Simulation summary

According to r2SCAN, ScNi4Pd (F-43m, No. 216) has a site moments (Sc) of -0.09 μB, a site moments (Ni) of 0.52 μB and a site moments (Pd) of 0.07 μB.

According to HSE06, CdMnCl6 (R-3m, No. 166) has a sizes of the largest moments within atomic spheres (Mn) of 3.21 μB.